Computed values

monoclinic ordered RuSb₁.₅P₀.₅ (No. 6), recoil-free γ-ray resonance absorption by ruthenium-99 by r²SCAN → mean isomer shift δ with respect to metallic ruthenium -0.47 mm/s
ScZr2Ru4Al (R-3m), 99Ru Mössbauer spectrum by r²SCAN → mean isomer shift δ with respect to metallic ruthenium -0.21 mm/s
rhombohedral Mn1 Ru4 Si2 V1 (No. 166), recoil-free γ-ray resonance absorption by ruthenium-99 by r²SCAN → mean isomer shift δ with respect to metallic ruthenium -0.35 mm/s
monoclinic Nb4 Ni1 Ru5 (No. 12), recoil-free γ-ray resonance absorption by ruthenium-99 by r²SCAN → mean isomer shift δ with respect to metallic ruthenium 0.00 mm/s
MgTa2Ru5B2 (P4/mbm), 99Ru Mössbauer spectrum by r²SCAN → mean isomer shift δ with respect to metallic ruthenium -0.19 mm/s